First-principles data

Nb3Ni2Pt3 (Immm) / r2SCAN meta-GGA / ε1 at 633 nm: -2.4 / imaginary permittivity ε″ at 633 nm: 34